FeSe4 [No. 12]; PBEsol+DMFT; Sommerfeld parameter γ 2.205 mJ/(mol K²)
InSnSe2 [No. 107]; r2SCAN+rVV10; energy above hull (E_hull) 86 meV per atom; energy of cohesion 3.36 eV atom⁻¹; density of states at the Fermi level 0.29 per eV per atom; bare electronic specific heat coefficient γ 2.68 mJ/(mol K²); crystal density 6.32 g/cm3; spin-orbit-corrected formation energy per atom -0.475 eV atom⁻¹
Nb4W3Mo4 [No. 12]; DFT (r2SCAN); energy above hull (E_hull) 41 meV per atom; energy of cohesion 6.63 eV atom⁻¹; density of states at the Fermi level 0.46 per eV per atom; bare electronic specific heat coefficient γ 11.9 mJ/(mol K²); crystal density 12 g/cm3; spin-orbit-corrected formation energy per atom -0.067 eV atom⁻¹
Sc2Co2Zn [No. 71]; DFT (r2SCAN); energy above hull (E_hull) 75 meV per atom; energy of cohesion 4.06 eV atom⁻¹; density of states at the Fermi level 0.57 per eV per atom; bare electronic specific heat coefficient γ 6.70 mJ/(mol K²); crystal density 5.82 g/cm3
Ti2Nb3Sn2 [No. 12]; DFT (r2SCAN); energy above hull (E_hull) 65 meV per atom; energy of cohesion 5.27 eV atom⁻¹; density of states at the Fermi level 0.77 per eV per atom; bare electronic specific heat coefficient γ 12.67 mJ/(mol K²); crystal density 7.79 g/cm3; spin-orbit-corrected formation energy per atom -0.246 eV atom⁻¹
NbAu2 [No. 191], at 8 GPa; PBEsol+DMFT; Sommerfeld parameter γ 2.304 mJ/(mol K²)
PdPt4Sb [No. 2]; DFT (r2SCAN); energy above hull (E_hull) 93 meV per atom; energy of cohesion 5.01 eV atom⁻¹; density of states at the Fermi level 0.72 per eV per atom; bare electronic specific heat coefficient γ 10.14 mJ/(mol K²); crystal density 17.21 g/cm3; spin-orbit-corrected formation energy per atom -0.093 eV atom⁻¹
Ca4Cu5O10 [No. 67]; harmonic phonons (r2SCAN+U, with PBEsol+U's Born charges); vibrational contribution to the entropy at T = 298 K from r2SCAN with a Hubbard U correction 390 J/(mol K); harmonic lattice specific heat at T = 298 K at the r²SCAN+U level 376 J/(mol K); lowest vibrational frequency among modes that double the unit cell (r2SCAN with Hubbard U, negative for an unstable mode) 21 1/cm; first phononic bandgap edge ratio f_upper/f_lower from r2SCAN+U (1 when there is no gap) 1.03; max. phonon frequency at q = 0 (r2SCAN+U, without NAC) 657 1/cm; frequency of the most unstable phonon mode from r²SCAN+U (negative, or 0 if all modes are stable) 0 1/cm
PrCr2Si2C [No. 123]; DFT (r2SCAN); constant-volume heat capacity (Cv, 50 K) 16.8 J/(mol K); constant-volume heat capacity (Cv, 100 K) 56.4 J/(mol K); constant-volume heat capacity (Cv, 200 K) 106.2 J/(mol K); constant-volume heat capacity (Cv, 298 K) 126.0 J/(mol K); constant-volume heat capacity (Cv, 600 K) 142.8 J/(mol K); constant-volume heat capacity (Cv, 1000 K) 147.0 J/(mol K)
Sr2CaRuO6 [No. 14]; DFT (r2SCAN); energy above hull (E_hull) 0.0 meV per atom; energy of cohesion 5.31 eV atom⁻¹; density of states at the Fermi level 0.47 per eV per atom; bare electronic specific heat coefficient γ 11.1 mJ/(mol K²); crystal density 5.03 g/cm3
ZrTiMn2Co2Ga2 [No. 115], (1+1) SL; PBEsol+DMFT; Sommerfeld parameter γ 115.68 mJ/(mol K²)
Ca2Zn4InGe3 [No. 115]; DFT (r2SCAN); energy above hull (E_hull) 19 meV per atom; energy of cohesion 2.78 eV atom⁻¹; density of states at the Fermi level 0.20 per eV per atom; bare electronic specific heat coefficient γ 4.6 mJ/(mol K²); crystal density 5.64 g/cm3
TiPtAl [P63/mmc]; PBEsol+DMFT; Sommerfeld parameter γ 6.066 mJ/(mol K²)
Ag3MnF8 [No. 21]; r2SCAN+U; energy above hull (E_hull) 75 meV per atom; density of states at the Fermi level 0.48 per eV per atom; bare electronic specific heat coefficient γ 13.7 mJ/(mol K²); crystal density 4.40 g/cm3
Ta3Ti3WCo5 [Imm2]; PBEsol+DMFT; Sommerfeld parameter γ 46.10 mJ/(mol K²)
HfMo3N4 [No. 221], at the lattice parameters of HfTi3N4; PBEsol+DMFT; Sommerfeld parameter γ 15.792 mJ/(mol K²)
Cs3Y2ThS6 [C2/m]; r2SCAN+rVV10; energy above hull (E_hull) 17 meV per atom; energy of cohesion 5.08 eV atom⁻¹; density of states at the Fermi level 0.32 per eV per atom; bare electronic specific heat coefficient γ 9.0 mJ/(mol K²); crystal density 4.76 g/cm3; spin-orbit-corrected formation energy per atom -2.099 eV atom⁻¹
Ba3Pt2Bi3 [No. 63]; r2SCAN+rVV10; energy above hull (E_hull) 36 meV per atom; energy of cohesion 4.22 eV atom⁻¹; density of states at the Fermi level 0.37 per eV per atom; bare electronic specific heat coefficient γ 6.96 mJ/(mol K²); crystal density 9.54 g/cm3; spin-orbit-corrected formation energy per atom -0.862 eV atom⁻¹
Y3RhPd2In2Sn [No. 38]; DFT (r2SCAN); energy above hull (E_hull) 6 meV per atom; energy of cohesion 4.70 eV atom⁻¹; density of states at the Fermi level 0.71 per eV per atom; bare electronic specific heat coefficient γ 15.12 mJ/(mol K²); crystal density 7.98 g/cm3; spin-orbit-corrected formation energy per atom -0.913 eV atom⁻¹
InMoN2 [C2/m]; PET-OMat, harmonic, on a structure that the potential relaxed and DFT didn't; first phononic band gap edge ratio from a machine-learned interatomic potential (upper/lower, 1 when there is no gap) 1.09; zero-point energy from a machine-learned potential 57.5 meV per atom; vibrational entropy at 298 K by a learned potential 104.0 J/(mol K)
YPd4CuGa2 [No. 166]; DFT (r2SCAN); energy above hull (E_hull) 82 meV per atom; energy of cohesion 4.41 eV atom⁻¹; density of states at the Fermi level 0.45 per eV per atom; bare electronic specific heat coefficient γ 8.48 mJ/(mol K²); crystal density 9.19 g/cm3
Zn4B6O12Te [No. 217]; DFT (r2SCAN); vib. entropy (50 K) 18 J/(mol K); vib. entropy (100 K) 71 J/(mol K); vib. entropy (200 K) 193 J/(mol K); vib. entropy (298 K) 306 J/(mol K); vib. entropy (600 K) 596 J/(mol K); vib. entropy (1000 K) 856 J/(mol K)
Ti4GeC2S [No. 187]; PBEsol+DMFT; Sommerfeld parameter γ 9.248 mJ/(mol K²)
Er2Ni3Si5 [No. 72]; DFT (r2SCAN); energy above hull (E_hull) 0.0 meV per atom; density of states at the Fermi level 0.24 per eV per atom; bare electronic specific heat coefficient γ 5.7 mJ/(mol K²); crystal density 7.41 g/cm3
Tl2ScInS4 [No. 164], temperature: 300; self-consistent phonons (a learned potential corrected by r2SCAN+rVV10, on DFT's structure as the potential relaxed it when warm); vibrational entropy at 300 K by SCPH in a potential corrected to r2SCAN 303.2 J/(mol K); minimum T with no imaginary phonon modes (SCPH + r²SCAN-corrected MLIP) 0.0 K; degree of anharmonicity σ at 300 K from SCPH with a machine-learned potential corrected to r2SCAN, neglecting zero-point vibrations 0.26
cubic Cr3B7O13Cl boracite; r2SCAN+U; constant-volume heat capacity (Cv, 50 K) 36 J/(mol K); constant-volume heat capacity (Cv, 100 K) 101 J/(mol K); constant-volume heat capacity (Cv, 200 K) 226 J/(mol K); constant-volume heat capacity (Cv, 298 K) 324 J/(mol K); constant-volume heat capacity (Cv, 600 K) 485 J/(mol K); constant-volume heat capacity (Cv, 1000 K) 552 J/(mol K)
Fe58B26Ta16 metallic glass; DFT (r2SCAN) (remark: a learned potential made the glass); vibrational entropy S_vib at 300 K 3.04 k_B per atom; zero-point energy 51.0 meV per atom
YGe3 [No. 63]; ab initio molecular dynamics (r2SCAN, at a learned potential's melting point); latent heat of fusion (AIMD) 88.4 kJ/mol; relative volume change upon fusion 7.4 %; volume of the solid at the calculated melting point from ab initio molecular dynamics 21.78 A^3/atom; melt density from ab initio molecular dynamics at the calculated melting temperature 5.44 g/cm3; mean self-diffusion coefficient D of the liquid at the calculated melting temperature from ab initio molecular dynamics 1.9 10⁻⁵ cm²/s; electronic DOS at EF of the melt from ab initio molecular dynamics at the calculated melting temperature 0.45 per eV and atom
La2AgAu3Zn4 [No. 115]; DFT (r2SCAN); energy above hull (E_hull) 17 meV per atom; energy of cohesion 3.23 eV atom⁻¹; density of states at the Fermi level 0.68 per eV per atom; bare electronic specific heat coefficient γ 15.9 mJ/(mol K²); crystal density 9.93 g/cm3; spin-orbit-corrected formation energy per atom -0.557 eV atom⁻¹
Ag2CdSiTe3S [No. 8]; r2SCAN+rVV10; vib. entropy (50 K) 76.8 J/(mol K); vib. entropy (100 K) 158.4 J/(mol K); vib. entropy (200 K) 270.4 J/(mol K); vib. entropy (298 K) 343.2 J/(mol K); vib. entropy (600 K) 478.4 J/(mol K); vib. entropy (1000 K) 579.2 J/(mol K)
BaCaMg2Si2 [No. 164]; DFT (r2SCAN); energy above hull (E_hull) 65 meV per atom; energy of cohesion 3.24 eV atom⁻¹; density of states at the Fermi level 0.10 per eV per atom; bare electronic specific heat coefficient γ 1.44 mJ/(mol K²); crystal density 2.99 g/cm3
MgBe2N2 [P-3m1]; DFT (r2SCAN); lowest zone-centre optic mode frequency (negative when imaginary) 332.8 1/cm; directionally averaged linear coefficient of thermal expansion (CTE) at 300 K 7.623 10⁻⁶/K; basal-plane linear expansion coefficient α⊥ at 300 K 7.431 10⁻⁶/K; αc at 300 K 8.009 10⁻⁶/K; Gruneisen gamma at 300 K 1.443; constant-pressure heat capacity at 300 K 72.30 J/(mol K)